At the PET-OMat-S+D3(BJ) (machine-learned potential) level, trigonal Mg6SSe3Te2 [P3m1, #156] shows a cell volume V of 328.9 Å³ and a number of formula units Z of 1.
According to r2SCAN+U, monoclinic V3Mg3CuKO12 [C2/c, #15] has a cell volume V of 981.6 Å³ and a number of atoms in the cell of 80.